First-principles data

With DFT (r2SCAN), we obtain for CsLiF2 (Ima2) a unit-cell volume of 280.0 Å³, a number of formula units Z of 4 and a volume per atom of 17.50 Å³.
Calculations on Ga2SnGeS6 (Fdd2) with OFR2 yield a unit-cell volume of 3786 Å³ and a number of formula units Z of 16.
Calculations on La$_2$BiN (R$\bar{3}$m) with r²SCAN+rVV10 yield a unit-cell volume (hexagonal axes) of 302.6 Å³ and a number of formula units Z of 3.
Calculations on Ca$_6$VSO$_7$ (F$\bar{4}$3m) with DFT (r2SCAN) yield a unit-cell volume (Z = 4) of 911.4 Å³.
Calculations on Mg$_3$AlB$_8$ (P6/mmm) with DFT (r2SCAN) yield a unit-cell volume of 110.6 Å³ and a number of atoms in the cell of 12.
With hybrid DFT (HSE06), we obtain for Zr$_4$B$_2$SbS (P$\bar{6}$m2) a unit-cell volume (Z = 1) of 140.3 Å³.
Calculations on SnGe$_2$Sb$_2$Te$_6$ (R3m) with optB88-vdW yield a unit-cell volume (hexagonal axes, 33 atoms) of 1099 Å³ and a volume per atom of 33.29 Å³.
With r²SCAN+D3(BJ), we obtain for Ba2Sb2O7 (Imma) a unit-cell volume of 646.6 Å³ and a number of atoms in the cell of 44.
With hybrid DFT (HSE06), we obtain for ZnPd$_2$In (Fm$\bar{3}$m) a unit-cell volume (16 atoms) of 254.4 Å³.
Calculations on Na$_2$CdO$_2$ (I4/mmm) with PET-OMat-S (machine-learned potential) yield a unit-cell volume of 160.3 Å³ and a number of formula units Z of 2.
Calculations on Gd$_4$NiHf$_2$O$_{12}$ (P1) with DFT (r2SCAN) yield a unit-cell volume of 241.1 Å³ and a number of atoms in the cell of 19.
With r²SCAN+rVV10, we obtain for PdScTe$_3$ (R$\bar{3}$) a unit-cell volume (hexagonal axes) of 803.1 Å³ and a number of formula units Z of 6.
Calculations on ordered Hg$_3$P$_{0.5}$Sb$_{0.5}$ (P$\bar{6}$m2) with PBE+D3(BJ) yield a unit-cell volume (8 atoms) of 186.8 Å³.
With DFT (r2SCAN), we obtain for URuP (Pnma) a unit-cell volume (12 atoms) of 205.8 Å³.
Calculations on La$_2$RuGe (Amm2) with hybrid DFT (HSE06) yield a unit-cell volume of 203.5 Å³ and a number of atoms in the cell of 8.
Calculations on CsHBr2 (I4/mcm) with r²SCAN+rVV10 yield a unit-cell volume of 533.8 Å³, a number of atoms in the cell of 16 and a volume per atom of 33.36 Å³.
Calculations on InNbF$_8$ (P$\bar{1}$) with optB86b-vdW yield a unit-cell volume (20 atoms) of 331.4 Å³.
With r²SCAN+rVV10, we obtain for K2BaSrI6 (R3) a unit-cell volume (hexagonal axes) of 1468 Å³, a number of formula units Z of 3 and a volume per atom of 48.94 Å³.
Calculations on Ca$_2$Co$_2$CSi (C2/m) with r²SCAN+rVV10 yield a unit-cell volume of 200.6 Å³, a number of formula units Z of 2 and a volume per atom of 16.72 Å³.
With OFR2, we obtain for Mg$_6$AgGa (I4/mmm) a unit-cell volume of 319.0 Å³ and a number of atoms in the cell of 16.
With CHGNet 0.3.0 (machine-learned potential), we obtain for Sc2Co (I4/mcm) a unit-cell volume (12 atoms) of 222.8 Å³.
With DFT-PBEsol, we obtain for Nb$_3$WMo$_2$ (Imma) a unit-cell volume of 392.6 Å³ and a number of atoms in the cell of 24.
With PET-OMat-S (machine-learned potential), we obtain for Co3Ni3GeSi5 (Pmm2) a unit-cell volume of 140.4 Å³, a number of formula units Z of 1 and a volume per atom of 11.70 Å³.
With PET-MAD-S 1.6 (machine-learned potential), we obtain for TaNbAsBi (Cm) a unit-cell volume of 320.5 Å³ and a number of formula units Z of 4.
With DFT-PBE, we obtain for Y$_2$NiIn$_8$ (P4/mmm) a unit-cell volume of 259.6 Å³, a number of atoms in the cell of 11 and a volume per atom of 23.60 Å³.
With DFT-PBEsol, we obtain for MgZnGa (P63/mmc) a unit-cell volume (Z = 2) of 103.6 Å³ and a volume per atom of 17.26 Å³.
With DFT-PBEsol, we obtain for Sn₂Ge₂SSeTe₂ (R3m) a unit-cell volume (hexagonal axes) of 611.1 Å³ and a number of atoms in the cell of 24.
Calculations on Ba$_5$Zr$_2$P$_3$ (P$\bar{1}$) with DFT (r2SCAN) yield a unit-cell volume (Z = 4) of 1626 Å³.
Calculations on BaLi$_4$Sb$_2$ (R$\bar{3}$m) with PET-MAD-S 1.6 (machine-learned potential) yield a unit-cell volume (hexagonal axes, Z = 3) of 520.2 Å³ and a volume per atom of 24.77 Å³.
With PET-MAD-S 1.6 (machine-learned potential), we obtain for Zr$_3$Ir (I$\bar{4}$2m) a unit-cell volume of 666.9 Å³ and a number of atoms in the cell of 32.
With vdW-DF2, we obtain for dinickel silicide (Pnma) (remark: it relaxed far from the starting structure) a unit-cell volume of 147.1 Å³ and a number of atoms in the cell of 12.
With r²SCAN+rVV10, we obtain for AgP$_3$Se$_6$ (C2) a unit-cell volume (Z = 2) of 478.0 Å³.